Computed values

## BaGa2S6Si (P1), temperature: 90
HSE06 results
c-axis κ_l at T = 90 K obtained by solving the BTE at the HSE06 level: 2.38 W m⁻¹ K⁻¹